Simulation summary

| Compound | Symmetry | Case | Functional | G0W0 quasiparticle band gap (r2SCAN starting point) [eV] | G0W0/r2SCAN lowest spin-allowed direct bandgap [eV] | CBM exchange splitting ΔE_ex (G₀W₀/r²SCAN) [eV] | VBM spin splitting from G0W0 with an r2SCAN starting point [eV] |
|---|---|---|---|---|---|---|---|
| NiFeCrO4 | Imma | start: r²SCAN | G₀W₀@r²SCAN | 2.23 | 2.33 | 1.16 | 0.30 |